Computed values

1. ScPtSi2 (No. 62): r²SCAN unscreened Drude ħω_p 3.50 eV, lowest bare plasma energy over all polarisations 2.53 eV, lowest plasmon energy 18.46 eV, percentage of solar radiation absorbed by an opaque slab 49 %, visible transmittance T_vis at a film thickness of 10 nm 27 %, hyperbolic spectral bandwidth Δ(ħω) 0.00 eV
2. CaNi2Al3 (No. 191): r²SCAN unscreened Drude ħω_p 5.03 eV, lowest bare plasma energy over all polarisations 4.65 eV, lowest plasmon energy 15.11 eV, plasmonic figure of merit −ε′/ε″ at 633 nm 0.12, percentage of solar radiation absorbed by an opaque slab 39 %, visible transmittance T_vis at a film thickness of 10 nm 35 %
3. Ag3Zn2 (No. 43): r²SCAN unscreened Drude ħω_p 7.10 eV, lowest bare plasma energy over all polarisations 6.72 eV, plasmonic figure of merit −ε′/ε″ at 633 nm 0.78, percentage of solar radiation absorbed by an opaque slab 23 %, visible transmittance T_vis at a film thickness of 10 nm 20 %, hyperbolic spectral bandwidth Δ(ħω) 0.00 eV
4. MgTiPtCu (F-43m): r²SCAN unscreened Drude ħω_p 4.09 eV, lowest plasmon energy 13.56 eV, plasmonic figure of merit −ε′/ε″ at 633 nm 0.15, percentage of solar radiation absorbed by an opaque slab 43 %, visible transmittance T_vis at a film thickness of 10 nm 28 %, interband ε2 averaged over 800–2500 nm 34